Simulation summary

Formula & Space group & Case & Method & Result \\
\hline
zavaritskite (bismuth oxide fluoride) & - & (001) surface plane, top layer F, then Bi, from the bulk band edges & r²SCAN & surface electron affinity 3.10 eV \\
Sc5Rh2PdIn2 & P4/mbm, No. 127 & - & r²SCAN & interband ε2 (3 eV) 14; interband ε2 (5 eV) 9.5 \\
TiMnPtIn & F-43m, No. 216 & - & PET-OMat-S (machine-learned potential) & bulk modulus 132 GPa \\
TiIrCuGa & F-43m, No. 216 & - & PBEsol & lowest optical phonon at the zone centre (negative if imaginary) 104.4 cm⁻¹ \\